DFT results

HfTaCSi (space group R3m) was studied in DFT-PBEsol, where its unit cell volume (hexagonal axes) equals 173.2 Å³ and its number of atoms in the cell equals 12.